Ba2Pd3Sn (R-3m, #166) by r2SCAN → energy above the hull (EAH) 99 meV/atom, cohesive energy 3.91 eV/atom, D(E_F) 0.72 per eV per atom, unrenormalized Sommerfeld coefficient γ_0 10.26 mJ/(mol K²), density 8.27 g/cm³, formation energy with SOC -0.637 eV/atom
Nb3Rh2Ir3 (Pmmm, #47) by r2SCAN → energy above the hull (EAH) 33 meV/atom, cohesive energy 7.01 eV/atom, D(E_F) 0.76 per eV per atom, unrenormalized Sommerfeld coefficient γ_0 14.32 mJ/(mol K²), density 14.43 g/cm³, formation energy with SOC -0.570 eV/atom
Y10Sn4C3 (I4/mmm, #139) by r2SCAN → energy above the hull (EAH) 0.0 meV/atom, cohesive energy 5.34 eV/atom, D(E_F) 0.37 per eV per atom, unrenormalized Sommerfeld coefficient γ_0 14.8 mJ/(mol K²), density 5.58 g/cm³, formation energy with SOC -0.806 eV/atom
V2Ru5Ge (Pbam, #55) by r2SCAN → energy above the hull (EAH) 12 meV/atom, cohesive energy 5.88 eV/atom, D(E_F) 0.52 per eV per atom, unrenormalized Sommerfeld coefficient γ_0 9.84 mJ/(mol K²), density 10.5 g/cm³
Hf6Zr3N (Cmc2_1, #36) by r2SCAN → energy above the hull (EAH) 21 meV/atom, cohesive energy 6.42 eV/atom, D(E_F) 0.64 per eV per atom, unrenormalized Sommerfeld coefficient γ_0 15.0 mJ/(mol K²), density 10.84 g/cm³, formation energy with SOC -0.418 eV/atom
TiTa3Fe8 (R3m, #160) by r2SCAN → energy above the hull (EAH) 6 meV/atom, cohesive energy 5.60 eV/atom, D(E_F) 0.88 per eV per atom, unrenormalized Sommerfeld coefficient γ_0 24.8 mJ/(mol K²), density 10.76 g/cm³, formation energy with SOC -0.115 eV/atom
Sc13In2 (P-1, #2) by r2SCAN → energy above the hull (EAH) 77 meV/atom, cohesive energy 3.94 eV/atom, D(E_F) 0.96 per eV per atom, unrenormalized Sommerfeld coefficient γ_0 33.9 mJ/(mol K²), density 3.70 g/cm³
Bi2NiCrO6 (P21/c) by r2SCAN+U → energy above the hull (EAH) 53 meV/atom, D(E_F) 0.21 per eV per atom, unrenormalized Sommerfeld coefficient γ_0 4.9 mJ/(mol K²), density 8.92 g/cm³, formation energy with SOC -1.437 eV/atom
MnRh5Pt6 (Immm, #71) by r2SCAN → energy above the hull (EAH) 37 meV/atom, cohesive energy 5.53 eV/atom, D(E_F) 1.17 per eV per atom, unrenormalized Sommerfeld coefficient γ_0 33.2 mJ/(mol K²), density 16.56 g/cm³, formation energy with SOC -0.155 eV/atom
Mg2Ag6Zn3 (C2/m, #12) by r2SCAN → energy above the hull (EAH) 57 meV/atom, cohesive energy 2.33 eV/atom, D(E_F) 0.28 per eV per atom, unrenormalized Sommerfeld coefficient γ_0 7.2 mJ/(mol K²), density 7.96 g/cm³
Mn2RhPt (I4/mmm) by r2SCAN → energy above the hull (EAH) 2 meV/atom, cohesive energy 4.99 eV/atom, D(E_F) 1.01 per eV per atom, unrenormalized Sommerfeld coefficient γ_0 9.56 mJ/(mol K²), density 11.92 g/cm³, formation energy with SOC -0.589 eV/atom
Sr2Cu3AgSb4 (P-4m2, #115) by r2SCAN → energy above the hull (EAH) 16 meV/atom, cohesive energy 3.33 eV/atom, D(E_F) 0.32 per eV per atom, unrenormalized Sommerfeld coefficient γ_0 7.5 mJ/(mol K²), density 6.84 g/cm³, formation energy with SOC -0.498 eV/atom
MgPdPtIn (F-43m, #216) by r2SCAN → energy above the hull (EAH) 7 meV/atom, cohesive energy 4.21 eV/atom, D(E_F) 0.36 per eV per atom, unrenormalized Sommerfeld coefficient γ_0 3.36 mJ/(mol K²), density 11.02 g/cm³, formation energy with SOC -0.715 eV/atom
Ca2YZn3 (P4/mmm, #123) by r2SCAN → energy above the hull (EAH) 26 meV/atom, cohesive energy 2.40 eV/atom, D(E_F) 0.59 per eV per atom, unrenormalized Sommerfeld coefficient γ_0 8.34 mJ/(mol K²), density 4.26 g/cm³
Sr2FeSnO6 (P4/mmm) by r2SCAN+U → energy above the hull (EAH) 60 meV/atom, D(E_F) 0.14 per eV per atom, unrenormalized Sommerfeld coefficient γ_0 3.4 mJ/(mol K²), density 5.94 g/cm³, formation energy with SOC -2.341 eV/atom
Bi12O16(PO4) (I23) by r2SCAN → energy above the hull (EAH) 19 meV/atom, cohesive energy 4.07 eV/atom, D(E_F) 0.17 per eV per atom, unrenormalized Sommerfeld coefficient γ_0 13.5 mJ/(mol K²), density 8.89 g/cm³, formation energy with SOC -1.273 eV/atom